[DFT (r2SCAN)] Ga₂SiTe (space group #122), (110) surface plane (remark: on (110), nearest to Ga and Si): E_a(H₂(g) dissociative adsorption, r2SCAN) = 0.665 eV, H₂ dissociation TS energy (r2SCAN) = 0.67 eV
[DFT (r2SCAN)] barium hafnium oxide (Ba₅Hf₄O₁₃) (space group #139), +1% strain applied along the [001] axis: directionally averaged hole effective mass (harmonic mean) = 1.618 mₑ, E(ε) − E(0) = 1.008 meV/atom, stress along the uniaxial loading direction (positive for tension) = 2.273 GPa
[DFT (r2SCAN)] iron cobalt nickel nitride (FeCo₂NiN) (space group #123): magnetic moment = 1.34 μB/atom
[DFT (r2SCAN)] melt-quenched amorphous In₃₅.₃Sn₃.₉O₆₀.₈ (remark: a learned potential made the glass): static dielectric constant ε_0 = 15.854
[r2SCAN with HSE06 band edges] perovskite ScYO₃, Zr at the Sc position (remark: further charges may be stable): transition level (+/2−) above E_v = 5.42 eV, transition level (+/2−) below E_c = 0.91 eV, triple acceptor level (2−/3−) above E_v = 6.10 eV
[r2SCAN+rVV10] La6NiBi2 (space group P-62m): Bader volume averaged over La sites = 29.2 Å3, Bader volume averaged over Ni sites = 27.5 Å3, Bader volume averaged over Bi sites = 41.6 Å3
[B3LYP] InTlP₂Se₆ (space group #2) (remark: it relaxed far from the starting structure): calculated bandgap energy = 2.62 eV
[r2SCAN+rVV10] TaS₂/monolayer PtSe₂: unrelaxed work of adhesion = 0.301 J/m², interfacial spacing = 3.253 Å, contact work function = 6.136 eV, VL shift on addition of the two-dimensional layer = -0.415 eV